DFT results

Formula; Space group; Theory; Frequency of the strongest IR mode [1/cm]; Integrated molar absorption coefficient of the strongest IR band [km/mol]; sum of IR intensities [km/mol]; Maximum polar LO phonon wavenumber [1/cm]
SrZnMn(PO4)2; P-1; r2SCAN+U and HSE06; 1093; 1096; 7945; 1184
Cu4HfTe4; I-42m; r2SCAN+rVV10 and r2SCAN; 217; 151; 276; 221
Sn2BaS3; P21/m; r2SCAN+rVV10 and r2SCAN; 165; 471; 2999; 333
SnWO4; P213; r2SCAN; 861; 1478; 5124; 972